{"formula": "C12H14Cl4N2O2U", "sg": "P-1, no. 2", "xc": "r2SCAN+rVV10", "mean Bader basin volume (N) [Å³]": 12.9, "mean Bader basin volume (H) [Å³]": 5.6, "mean Bader basin volume (U) [Å³]": 16.1, "mean Bader basin volume (C) [Å³]": 10.1, "mean Bader basin volume (O) [Å³]": 16.9, "mean Bader basin volume (Cl) [Å³]": 34.0}
{"formula": "TaW2N3", "sg": "P31m, no. 157", "xc": "DFT-HSE06", "calculated band gap [eV]": 0.00}
{"formula": "CsYCdI6", "sg": "P312", "xc": "r2SCAN+rVV10", "nearest neighbours (Cd–I) [Å]": 3.00, "nearest neighbours (Y–I) [Å]": 3.03, "nearest neighbours (Cs–I) [Å]": 3.77}
{"formula": "ordered Hf0.5Zr0.5O2", "sg": "Pc, no. 7", "case": "Al_{Zr}–Mg_{Hf} complex, long-range-ordered alloy", "xc": "DFT-HSE06", "remark": "Al_Zr–Mg_Hf can rearrange into a lower defect; shallow levels aren't counted", "lowest stable charge [e]": -3}
{"formula": "CaAl12", "sg": "I4/mmm", "xc": "DFT-r2SCAN", "interband ε2 (3 eV)": 8.5, "interband ε2 (5 eV)": 2.3}
{"formula": "Sc3GaTe6", "sg": "Cmc2_1, no. 36", "case": "point defect Te_{i}, Δμ at the growth limit of lowest defect ΔH_f", "xc": "r2SCAN+rVV10 with HSE06 band edges", "remark": "further charges may be stable", "formation energy with Fermi level in mid gap [eV]": 1.68}
{"formula": "SrBe2B", "sg": "Cmmm, no. 65", "xc": "r2SCAN+rVV10", "shear modulus [GPa]": 40, "Young's modulus [GPa]": 98}
{"formula": "KSe3", "sg": "C2, no. 5", "case": "electrons in the conduction band", "xc": "HSE06 with spin–orbit coupling", "highest power factor over relaxation time (300 K) [×10¹⁰ W/(m K² s)]": 12, "highest power factor over relaxation time (600 K) [×10¹⁰ W/(m K² s)]": 27, "highest power factor over relaxation time (900 K) [×10¹⁰ W/(m K² s)]": 36}
{"formula": "Ti2FeRh9", "sg": "P4/mmm, no. 123", "xc": "DFT-r2SCAN", "mean Bader basin volume (Ti) [Å³]": 8.8, "mean Bader basin volume (Fe) [Å³]": 10.0, "mean Bader basin volume (Rh) [Å³]": 15.3}
{"formula": "Hf2OsH2", "sg": "I4/mmm, no. 139", "xc": "DFT-r2SCAN", "formation energy [eV per atom]": -0.66}
{"formula": "La3CuIn3Ge2", "sg": "P-62m, no. 189", "xc": "DFT-r2SCAN", "interband ε2 (0.5 eV)": 24, "interband ε2 (0.75 eV)": 33, "interband ε2 (1 eV)": 47, "interband ε2 (1.25 eV)": 36, "interband ε2 (1.5 eV)": 25, "interband ε2 (2 eV)": 27}
{"formula": "AlGeTaO6", "sg": "P4_2nm, no. 102", "case": "uniaxial strain ∥ [001]: +2%", "xc": "GLLB-SC", "calculated band gap [eV]": 4.34}
{"formula": "TlGd(PO4)2", "sg": "I-4m2, no. 119", "xc": "DFT-r2SCAN", "field gradient Vzz (Tl) [×10²¹ V/m²]": -9.86, "field gradient's asymmetry (Tl)": 0.00, "field gradient Vzz (Gd) [×10²¹ V/m²]": -9.76, "field gradient's asymmetry (Gd)": 0.00, "quadrupole coupling size (Gd) [MHz]": 300, "highest NQR line (Gd) [MHz]": 150}
{"formula": "Pnnm CuSe2 (010) on P-1 In4Sn3O12 (001)", "xc": "r2SCAN+rVV10 with HSE06 band edges", "remark": "this method failed a lab check: a barrier's change between two metals on one substrate", "electron barrier [eV]": -0.04, "hole barrier [eV]": 2.82}
{"formula": "film of Si0.5Sm0.5O1.27N0.32 on GaN", "xc": "DFT-r2SCAN", "remark": "a learned potential made the glass", "insulator density [g/cm³]": 5.088, "insulator's optical permittivity": 3.436}
{"formula": "ZnAlCrS4", "sg": "Imma", "xc": "DFT-r2SCAN", "net magnetic moment [μB per atom]": 0.00}
{"formula": "ordered Hf0.5Ti0.5Zn2", "sg": "Pmmm, no. 47", "xc": "DFT-r2SCAN", "mean Bader charge (Hf) [e]": 1.28, "mean Bader charge (Ti) [e]": 1.22, "mean Bader charge (Zn) [e]": -0.63}
{"formula": "elpasolite-type K2NaGaF6", "sg": "Fm-3m", "xc": "DFT-r2SCAN", "mean Bader basin volume (K) [Å³]": 18.6, "mean Bader basin volume (Na) [Å³]": 7.3, "mean Bader basin volume (Ga) [Å³]": 6.3, "mean Bader basin volume (F) [Å³]": 14.6}
{"formula": "K3Rh(C2O4)2Cl2·4H2O", "sg": "C2/m", "xc": "DFT-r2SCAN", "electron mass (along c) [m_e]": 2.9}
{"formula": "ScTeI", "sg": "Pmmn, no. 59", "xc": "r2SCAN+rVV10", "field gradient Vzz (Sc) [×10²¹ V/m²]": 1.34, "field gradient's asymmetry (Sc)": 0.43, "quadrupole coupling size (Sc) [MHz]": 7.11, "highest NQR line (Sc) [MHz]": 1.49, "field gradient Vzz (Te) [×10²¹ V/m²]": 5.21, "field gradient's asymmetry (Te)": 0.54}
{"formula": "Fe3Al2Si4", "sg": "Cmcm, no. 63", "xc": "optB88-vdW", "net magnetic moment [μB per atom]": 0.00}
{"formula": "Fe2Pd5Pt4", "sg": "P2/m, no. 10", "xc": "DFT-r2SCAN", "formation energy [eV per atom]": -0.11}
{"formula": "ordered HfI1.5Br1.5", "sg": "P-62m, no. 189", "xc": "r2SCAN+rVV10", "energy above hull [meV/atom]": 9, "cohesive energy [eV/atom]": 4.01, "density [g/cm³]": 5.81, "formation energy with spin-orbit coupling [eV/atom]": -1.226}
{"formula": "LaMn2Ge2", "sg": "I4/mmm, no. 139", "xc": "DFT-PBEsol", "phonon-limited resistivity at 300 K along the best direction [μΩ cm]": 177.45, "size of the mean spin polarisation of a current that phonons alone scatter [%]": 0.00, "largest spin polarisation along any direction of a current that phonons alone scatter [%]": 0.00}